First-principles data

According to r2SCAN, the NiAl/c-BN (001) interface has an interfacial energy of 3.79 J m⁻². According to HSE06, ZnNiSi$_{2}$O$_{6}$ (C2/c) has a calculated band-gap energy of 5.29 eV. According to r2SCAN, the (10-10) surface of La5CuPb3 (P63/mcm) has a γ$_{surf}$ of 0.80 J m⁻². At the r2SCAN level, MgPtIn$_{2}$ (Cmcm) shows a ⟨V$_{Bader}$⟩(Mg) of 7.3 Å^3, a ⟨V$_{Bader}$⟩(Pt) of 30.1 Å^3 and a ⟨V$_{Bader}$⟩(In) of 22.7 Å^3. At the r2SCAN+rVV10 level, BaMg$_{6}$Bi$_{4}$ (I4/mmm) shows a Re ε$_{r}$ at 633 nm wavelength of 3.6 and an imaginary relative permittivity (2nk) at 633 nm of 19. At the PBEsol level, BeHgZn2S4 (R3m) (+1.5% uniaxial strain along [1-100]) (remark: without LO-TO splitting) shows a highest optical phonon frequency at Γ of 590 cm^-1. According to r2SCAN, VPd6Zn (P4/mmm) has a N_3d(E$_{F}$) of V in states/(eV·V atom) of 0.74, a N_4d(E$_{F}$) of Pd in states/(eV·Pd atom) of 0.59 and a N_3d(E$_{F}$) of Zn in states/(eV·Zn atom) of 0.005. At the r2SCAN level, MgCuGa (Pnma) shows an unscreened Drude plasma energy of 5.84 eV, a minimum principal-axis bare plasma energy ħω_p,min of 5.21 eV, an energy of the lowest plasmon mode of 13.79 eV, a LSPR quality factor −ε′/ε″ (λ = 633 nm) of 0.50, a solar energy absorption of an opaque layer of 28 % and a luminous transmittance of a 10 nm thick film of 17 %. At the r2SCAN shifted to the HSE06 gap level, LiAgZrSe$_{3}$ (P2$_{1}$/m) shows a calculated absorption threshold measured from the band-gap energy of 0.26 eV, a direct absorption edge (α = 10 μm⁻¹) of 2.02 eV, a 589 nm absorption coefficient due to k-conserving transitions of 13 per μm and a limiting efficiency of a 0.5-micrometre-thick solar cell based on the direct absorption spectrum of 22.8 %. According to HSE06, ScTi$_{2}$FeO$_{6}$ (R3) (remark: doubtful: it includes the strain energy of another functional's geometry) has a formation energy per atom of -2.99 eV atom⁻¹. According to LDA, SiGe4C (P3m1) (+2.25% uniaxial strain along [1-100]) has a lowest ω$_{opt}$(Γ) (< 0 if imaginary) of 67.74 cm^-1. At the r2SCAN level, RuIrO$_{4}$ (Cmmm) shows an interband part of Im ε(ω) at a photon energy of 0.5 eV of 55, an interband part of Im ε(ω) at a photon energy of 0.75 eV of 32, an interband part of Im ε(ω) at a photon energy of 1 eV of 20, an interband part of Im ε(ω) at a photon energy of 1.25 eV of 14, an interband part of Im ε(ω) at a photon energy of 1.5 eV of 9.8 and an interband part of Im ε(ω) at a photon energy of 2 eV of 5.6. At the HSE06 level, CuGa4Al (I4/mcm) shows an electronic density of states near the Fermi level (within about 0.4 eV) of 0.267 states/eV per atom. At the r2SCAN level, crystalline Ni$_{3}$Cd in contact with a-HfO$_{2}$, with 2 interfacial O atoms per nm² (remark: a learned potential made the glass) shows a vacuum work function of the electrode cleaved from the insulator of 4.820 eV and a work of separation W$_{sep}$ without relaxation of 1.983 J m⁻². At the r2SCAN level, Sr$_{2}$Mg$_{16}$Zn (R3m) shows a ρλ along the worst axis of 21.8 ×10⁻¹⁶ Ω m². At the r2SCAN level, NbPdS$_{2}$ (P6$_{3}$/mmc) shows an interband part of Im ε(ω) at a photon energy of 3 eV of 9.0 and an interband part of Im ε(ω) at a photon energy of 5 eV of 11.